Simulation summary

monoclinic MgSc3Zr2N6 in C2/m, no. 12, spin-orbit: if heavy; phonons alone in r2SCAN, at 300 K; phonon-limited electrical resistivity at 300 K 16.44 micro-ohm cm; electron MFP at 300 K (r²SCAN, incl. SOC correction if any) 14.1 nm
cubic GaCr2Te4 in Fd-3m, no. 227; phonons alone in PBEsol, with the spins held in order, at 300 K; phonon-limited electrical resistivity at 300 K 93.18 micro-ohm cm; electron mean free path due to electron-phonon scattering at 300 K 5.8 nm